Formula, Space group, System, Functional, Remark, Energy measured from that of the Pmm2 ordering with an unlike-pair fraction of 0% [meV/atom]
Al1 Ga1 Ni1 Pt2 Ti1, Pmm2, Pmm2 order with 50% unlike pairs, r2SCAN+rVV10, doubtful: it includes the strain energy of another functional's geometry, -5.532